DFT results

Formula  Symmetry  Case  Functional  Remark  Result
orthorhombic intermetallic TaW₃Mo₄  Pmmm  -  r2SCAN  -  ΔHf -0.08 eV atom⁻¹
trigonal BaNiIrO₆ (barium nickel iridium oxide)  P312  -  HSE06  -  calculated Eg 1.75 eV
hexagonal AgSm₃SiS₇  P6₃  -  r2SCAN  -  first-neighbor distance r(Si–S) 2.10 angstrom; first-neighbor distance r(Ag–S) 2.43 angstrom; first-neighbor distance r(Sm–S) 2.83 angstrom
orthorhombic HoSeO₃Cl  Pnma  -  r2SCAN  -  mean net atomic charge of Ho from Bader analysis 2.26 e; mean net atomic charge of Se from Bader analysis 2.14 e; mean net atomic charge of Cl from Bader analysis -0.77 e; mean net atomic charge of O from Bader analysis -1.21 e
tetragonal ZnCuAgSiTe₄  I4̄  holes  HSE06+SOC  -  Seebeck coefficient at 900 K and a carrier concentration of 1e+18 cm⁻³ 437 uV/K; Seebeck coefficient at 900 K and a carrier concentration of 1e+19 cm⁻³ 402 uV/K; Seebeck coefficient at 900 K and a carrier concentration of 1e+20 cm⁻³ 226 uV/K; Seebeck coefficient at 900 K and a carrier concentration of 1e+21 cm⁻³ 98 uV/K
fcc Al (110) on top of rhombohedral BaSiF₆ (112̄0)  -  -  r2SCAN+rVV10  -  closest atomic contact across the interface 2.25 angstrom; interface dipole barrier 0.793 eV
TaNi4Al5  P4/mmm  -  MACE-MPA-0 (machine-learned potential)  -  ΔHf -0.59 eV atom⁻¹
MnI2  P-3m1  -  r2SCAN+U+rVV10  -  principal EFG component Vzz at the Mn site -0.057 ×10²¹ V/m²; asymmetry parameter of the electric field gradient at Mn 0.00; abs(CQ) for Mn 0.458 MHz; maximum manganese nuclear quadrupole resonance (NQR) frequency 0.137 MHz; principal EFG component Vzz at the I site -4.23 ×10²¹ V/m²; asymmetry parameter of the electric field gradient at I 0.00
tetragonal ordered Mg₀.₂Cd₀.₈O(110) slab  I4/mmm  9.3 Å film  MACE-MPA-0 (machine-learned potential)  -  surface formation energy 0.46 J/m^2
tetragonal Ga₃Cu₃SiSe₈  P4̄  -  r2SCAN shifted to the HSE06 gap  -  RI at 589 nm (polarization ⊥ c) 3.15; refractive index along the c axis at 589 nm 3.11
Li3NbO4  I-43m  O vacancy, site 24g at 0.12 0.12 0.64, in the growth that favours it most  r2SCAN with HSE06 band edges  further charges may be stable  E_form at the VBM (q = +2) -5.65 eV; E_form at the VBM (q = +1) -2.14 eV; E_form at the VBM (q = 0) 2.32 eV
rhombohedral Ti₉C₈ (titanium carbide)  R3̄  dilute Cu solute  r2SCAN  -  relaxation volume of the Cu solute 9.0 Å³
tetragonal intermetallic Mg₄IrCu₃  P4/mmm  -  r2SCAN  -  shear modulus 33.3 GPa; elastic modulus (E) 89.1 GPa; Poisson's ratio σ 0.34; crystal density 6.63 g cm⁻³; K 92.8 GPa; elastic anisotropy index Aᵁ 9.0
In₀.₅₆₂₅Ga₀.₄₃₇₅Sb/In₀.₉₃₇₅Ga₀.₀₆₂₅As₀.₂₅Sb₀.₇₅ interface, coherently strained to (110)-oriented InP₀.₃₇₅Sb₀.₆₂₅  -  -  HSE06+SOC  -  conduction band lineup (In₀.₉₃₇₅Ga₀.₀₆₂₅As₀.₂₅Sb₀.₇₅ measured from In₀.₅₆₂₅Ga₀.₄₃₇₅Sb) -0.238 eV; calculated energy gap of In₀.₅₆₂₅Ga₀.₄₃₇₅Sb 0.206 eV
magnesite (MgCO₃)  -  copper in an interstitial position (Cuᵢ)  r2SCAN with HSE06 band edges  further charges may be stable  zero-phonon transition energy for hole capture by the q = 0 defect 5.33 eV; structural relaxation energy after a defect of charge 0 captures a hole 1.75 eV; average phonon energy for hole capture in charge state 0 95 meV; S (Huang–Rhys, lower bound) for h⁺ capture at q = 0 18.4; classical barrier ΔEb for non-radiative hole capture in the 0 charge state 1.83 eV; luminescence peak if a centre of charge 0 captures a hole radiatively 3.58 eV
bilayer with BiITe on top of SnSe₂  -  -  r2SCAN+rVV10  -  interlayer binding energy per unit area 12.19 meV/Å^2; vertical distance between the layers 3.571 angstrom; interfacial dipole step ΔV -0.082 eV
orthorhombic GeAsSe  Pnna  arsenic vacancy (V_As)  r2SCAN+rVV10 with HSE06 band edges  -  ZPL position for electron capture by a center of charge 0 1.40 eV; mean phonon energy of the q → q − 1 electron-capture transition with q = 0 15 meV
triclinic Au₂BaSiSe₃S  P1  electrons  HSE06+SOC  -  max. power factor/τ (T = 300 K) 2.8 ×10¹⁰ W/(m K² s); max. power factor/τ (T = 600 K) 9.9 ×10¹⁰ W/(m K² s); max. power factor/τ (T = 900 K) 20 ×10¹⁰ W/(m K² s)
rhombohedral KPrS₂ (0001) grown on hexagonal WSe₂ (0001)  -  -  r2SCAN+rVV10 with HSE06 band edges  4f levels left out  valence band lineup (KPrS₂ measured from WSe₂) 0.732 eV; conduction band lineup (KPrS₂ measured from WSe₂) 2.39 eV
Y5Sb3  Pnma  -  r2SCAN+rVV10  -  density of states at the Fermi level with spin-orbit coupling 0.67 per eV per atom
monoclinic AgInTiTe₃ (silver indium titanium telluride)  P2₁/m  -  r2SCAN+rVV10  -  C_abs/V of a small sphere in water (400–700 nm) 12 μm²/μm³; C_abs/V of a small sphere in water (700–1350 nm) 3.2 μm²/μm³
DyPdSb  P63mc  -  r2SCAN+SOC  The undoped crystal's own electrons and holes change the coefficient by 10 μV/K or more up to 10²⁰ per cm³ at 300 K, up to 10²⁰ at 600 K and up to 10²⁰ at 900 K, and the second set's often at heavier doping and lower temperature too. Those values, of which some even have their sign reversed, hang on the overlap, and on giving electrons and holes the same relaxation time. In the DFT code and without spin-orbit coupling, HSE06 gives these bands no gap  undoped Seebeck coefficient α at 300 K (scattering rate ∝ DOS) 113 uV/K; undoped Seebeck coefficient α at 600 K (scattering rate ∝ DOS) 78 uV/K; undoped Seebeck coefficient α at 900 K (scattering rate ∝ DOS) 58 uV/K
monoclinic Cu₂NpBr₆ (copper neptunium bromide)  P2₁/c  -  r2SCAN+U+rVV10  -  magnetic moment 0.00 μ_B/atom
Hf3Te2  I4/mmm  -  r2SCAN+D3(BJ)  -  density of states within about 0.2 eV of the Fermi energy 0.434 states/eV per atom